r²SCAN run on Ba3Pt2 (space group #167) finished: electric field gradient Vzz at Ba = 7.16 ×10²¹ V/m², asymmetry parameter of the electric field gradient at Ba = 0.73, magnitude of the Ba quadrupole coupling constant = 40.9 MHz, position of the highest-frequency peak in the barium NQR spectrum = 22.2 MHz
r²SCAN run on Sc4Rh2ZnGa (space group R-3m) finished: ε2^inter(3 eV) = 11, ε2^inter(5 eV) = 13
DD-r2SCANH run on Al4SiO8 (space group #12) finished: calculated energy gap = 8.79 eV; vs observed: Al4SiO8 (mullite, Pbam): band gap 7.7 eV (single crystal, 2:1-mullite)
r²SCAN run on SmRu2P2 (space group #139) (remark: 4f levels left out) finished: calculated energy gap = 0.00 eV